{"formula": "AlBSb₂", "sg": "C2/m", "xc": "rVV10", "unit cell volume [Å³]": 388.9, "number of formula units Z": 4, "volume per atom [Å³]": 24.31}
{"formula": "HgZnSe₂", "sg": "P3m1", "xc": "Stillinger-Weber (force field)", "volume of the conventional unit cell [Å³]": 303.5, "number of atoms in the cell": 12}
{"formula": "TlNi3CoO8", "sg": "R-3m", "xc": "r2SCAN+rVV10", "cell volume V (hexagonal axes, 39 atoms) [Å³]": 528.8}
{"formula": "CaTiOF₄", "sg": "Cc", "xc": "DFT-PBEsol", "cell volume V [Å³]": 393.1, "number of formula units Z": 4, "volume per atom [Å³]": 14.04}
{"formula": "Pb₂SSe", "sg": "P4/mmm", "xc": "DFT-PBEsol", "volume of the unit cell [Å³]": 108.4, "number of formula units Z": 1, "volume per atom [Å³]": 27.10}
{"formula": "Ba₂Cu(BO₃)₂", "sg": "C2/m", "xc": "r2SCAN+U", "unit cell volume [Å³]": 299.6, "number of formula units Z": 2, "volume per atom [Å³]": 13.62}
{"formula": "BaPtF", "sg": "R3̄m", "xc": "DFT-r2SCAN", "unit cell volume (hexagonal axes, Z = 6) [Å³]": 416.3}
{"formula": "AgSb", "sg": "P-6m2", "xc": "DFT-PBEsol", "cell volume V [Å³]": 44.17, "number of atoms in the cell": 2, "volume per atom [Å³]": 22.09}
{"formula": "Mg₂HfZrO₆", "sg": "R3", "xc": "DFT-PBE", "cell volume V (hexagonal axes) [Å³]": 353.2, "number of formula units Z": 3}
{"formula": "SrLa₃MgAlO₈", "sg": "Amm2", "xc": "DFT-HSE06", "unit cell volume [Å³]": 365.7, "number of atoms in the cell": 28, "volume per atom [Å³]": 13.06}
{"formula": "NiZrO3", "sg": "R-3", "xc": "DFT-PBEsol", "cell volume (hexagonal axes) [Å³]": 333.1, "number of formula units Z": 6}
{"formula": "CdZn(OH)₄", "sg": "Pc", "xc": "r2SCAN+D4", "conventional cell volume [Å³]": 177.8, "number of formula units Z": 2}
{"formula": "BaPbSnTeSe₂", "sg": "P3m1", "xc": "r2SCAN+rVV10", "unit cell volume [Å³]": 194.3, "number of atoms in the cell": 6}
{"formula": "Zr₃Cu₃AuPb₂", "sg": "P6̄2m", "xc": "SevenNet-l3i5 (machine-learned potential)", "cell volume (Z = 1) [Å³]": 172.9}
{"formula": "Ba₅TbV₄O₁₅", "sg": "P1", "xc": "PBE+U", "conventional cell volume (Z = 1) [Å³]": 345.8}
{"formula": "2H-WSSe", "xc": "GFN1-xTB (tight binding)", "unit cell volume (Z = 2) [Å³]": 106.6}
{"formula": "Sr₄PbO₆", "sg": "R3̄c", "xc": "MS2", "unit cell volume (hexagonal axes) [Å³]": 1063, "number of atoms in the cell": 66}
{"formula": "Zn₄In₂AsPN₈", "sg": "Pm", "xc": "DFT-HSE06", "volume of the conventional unit cell [Å³]": 191.2, "number of formula units Z": 1}
{"formula": "MoCo₄Cu", "sg": "I422", "xc": "DFT-r2SCAN", "unit cell volume [Å³]": 150.5, "number of atoms in the cell": 12}
{"formula": "NaLiZn₂P₂", "sg": "P3̄m1", "xc": "r2SCAN+rVV10", "cell volume V [Å³]": 105.9, "number of atoms in the cell": 6}
{"formula": "MoNiSiGe", "sg": "Pmm2", "xc": "DFT-PBE", "conventional cell volume (Z = 3) [Å³]": 163.4}
{"formula": "Sr₃MgO₄", "sg": "Pmmm", "xc": "r2SCAN+U", "conventional cell volume (Z = 1) [Å³]": 125.1}
{"formula": "NaZn3", "sg": "Pm-3m", "xc": "PET-OMAD-S (machine-learned potential)", "cell volume [Å³]": 67.01, "number of atoms in the cell": 4, "volume per atom [Å³]": 16.75}
{"formula": "Sr₃Sc₄O₉", "sg": "R3̄", "xc": "DFT-r2SCAN", "cell volume (hexagonal axes) [Å³]": 657.0, "number of formula units Z": 3, "volume per atom [Å³]": 13.69}
{"formula": "TaNbS₂Se₂", "sg": "P3m1", "xc": "PBE+D3(BJ)", "unit-cell volume [Å³]": 120.3, "number of formula units Z": 1}
{"formula": "Y₇Pt₂Se₂", "sg": "Imm2", "xc": "DFT-r2SCAN", "cell volume (22 atoms) [Å³]": 563.4, "volume per atom [Å³]": 25.61}
{"formula": "B19 TiPd", "sg": "Pmma", "xc": "DFT-PBEsol", "unit cell volume (Z = 2) [Å³]": 60.37, "volume per atom [Å³]": 15.09}
{"formula": "MgTe", "sg": "Pmmn", "xc": "DFT-HSE06", "unit cell volume [Å³]": 435.5, "number of atoms in the cell": 12}
{"formula": "HgZn4Te5", "sg": "I-4m2", "xc": "SevenNet-l3i5 (machine-learned potential)", "unit cell volume (20 atoms) [Å³]": 618.7}
{"formula": "Cd₃Zn₂S₅", "sg": "R3m", "xc": "Stillinger-Weber (force field)", "cell volume V (hexagonal axes) [Å³]": 679.2, "number of formula units Z": 3}
{"formula": "Fe₇Ga₃", "sg": "C2/m", "xc": "DFT-r2SCAN", "cell volume (Z = 2) [Å³]": 247.4}
{"formula": "3R beta-CuCNS", "sg": "R3m", "xc": "r2SCAN+D4", "unit cell volume (hexagonal axes) [Å³]": 200.2, "number of formula units Z": 3}